Task: estimate the r2SCAN+rVV10 result for CrP$_{4}$Ru [P2/m].
Answer: volume of the conventional unit cell 87.96 Å³ and number of formula units Z 1

Q: What does r2SCAN+U give for ClF$_{2}$V [Cc]?
A: The volume of the conventional unit cell (Z = 4) is 260.3 Å³.

Task: estimate the DFT (PBEsol) result for Ba$_{3}$La$_{4}$O$_{9}$ [R32].
Answer: volume of the conventional unit cell (hexagonal axes, 48 atoms) 923.7 Å³

Task: estimate the DFT (r2SCAN) result for Ge$_{5}$Si [I$\bar{4}$m2].
Answer: volume of the conventional unit cell (Z = 2) 267.8 Å³ and volume per atom 22.32 Å³

Q: What does DFT (PBEsol) give for Ca4Mn4P4CN3 [I4mm]?
A: The volume of the conventional unit cell (Z = 2) is 435.6 Å³ and the volume per atom is 13.61 Å³.

Q: What does r2SCAN+rVV10 give for C$_{4}$H$_{6}$CuN$_{3}$ [I$\bar{4}$2d]?
A: The volume of the conventional unit cell (112 atoms) is 976.6 Å³.

Task: estimate the DFT (r2SCAN) result for CoRuSi$_{4}$ [Pmmn].
Answer: volume of the conventional unit cell 163.3 Å³ and number of formula units Z 2

Task: estimate the r2SCAN+rVV10 result for C$_{9}$CsGaTe$_{2}$ [P2/m].
Answer: volume of the conventional unit cell (Z = 2) 575.1 Å³

Task: estimate the DFT (PBEsol) result for BeGeTe$_{4}$Zn [I$\bar{4}$].
Answer: volume of the conventional unit cell 386.2 Å³ and number of formula units Z 2

Task: estimate the PET-OMat-S (machine-learned potential) result for R8 Ge [R$\bar{3}$].
Answer: volume of the conventional unit cell (hexagonal axes, 24 atoms) 520.3 Å³ and volume per atom 21.68 Å³

Task: estimate the MACE-MPA-0 (machine-learned potential) result for Hf$_{4}$Se [I$\bar{4}$2d].
Answer: volume of the conventional unit cell (20 atoms) 424.8 Å³ and volume per atom 21.24 Å³

Task: estimate the DFT (PBE) result for HfPtRuSi$_{2}$ [I$\bar{4}$m2].
Answer: volume of the conventional unit cell 156.8 Å³ and number of formula units Z 2